[r²SCAN] 1T-TiTe₂: interlayer sliding barrier = 1.55 meV/Å², sliding barrier ΔE_slide (larger value if there are two inequivalent gaps) = 1.55 meV/Å²
[r2SCAN+rVV10] Pd₃Sr₂O₅ [Cmmm, No. 65]: formation enthalpy = -1.5 eV atom⁻¹
[r2SCAN+rVV10 and r2SCAN] Mg2Sn2As3P [C2]: single-crystal elastic constant C11 = 91.5 GPa, single-crystal elastic constant C12 = 46.8 GPa, single-crystal elastic constant C13 = 33.3 GPa, single-crystal elastic constant C22 = 80.8 GPa, single-crystal elastic constant C23 = 46.0 GPa, single-crystal elastic constant C33 = 91.0 GPa
[AM05+U] Hg₅PbS₂Te₄ [P3m1, No. 156], in the unit cell of CdHg₅S₂Te₄: calculated bandgap = 0.0 eV
[HSE06+SOC] AlNaO₂ [Pna2₁, No. 33], conduction electrons: Seebeck coefficient S at T = 900 K and doping concentration 1e+18 cm⁻³ = -530 μV/K, Seebeck coefficient S at T = 900 K and doping concentration 1e+19 cm⁻³ = -333 μV/K, Seebeck coefficient S at T = 900 K and doping concentration 1e+20 cm⁻³ = -152 μV/K
[r²SCAN] NiLi₂P₂ [P4/mbm, No. 127]: per-atom electron population of the occupied Ni(3d) states = 8.9, DOS-weighted average of E − E_F over occupied Ni 3d states = -2.82 eV, per-atom electron population of the occupied P(3p) states = 4.0, DOS-weighted average of E − E_F over occupied P 3p states = -4.40 eV
[HSE] Pb2PoTe [I41/amd]: calculated E_g^dir = 0.87 eV
[GGA-PBEsol] Ga₂TlAg₃Se₆ [I-4, No. 82]: formation enthalpy = -0.3 eV atom⁻¹